Computed values

Al2SiO [I-42d, No. 122] by r2SCAN meta-GGA -> principal EFG component V_zz at the Al site -3.70 ×10²¹ V/m², quadrupole asymmetry parameter for aluminum 0.05, Al quadrupolar coupling constant C_Q (absolute value) 13.1 MHz, highest ν_NQR(Al) 3.94 MHz, principal EFG component V_zz at the Si site -0.01 ×10²¹ V/m², principal EFG component V_zz at the O site 3.57 ×10²¹ V/m²
NiMg30SrO32 [P4/mmm, No. 123] by r²SCAN+U -> principal EFG component V_zz at the Sr site 1.37 ×10²¹ V/m², quadrupole asymmetry parameter for strontium 0.00, Sr quadrupolar coupling constant C_Q (absolute value) 10.1 MHz, highest ν_NQR(Sr) 1.69 MHz, principal EFG component V_zz at the Ni site -10.3 ×10²¹ V/m², quadrupole asymmetry parameter for nickel 0.00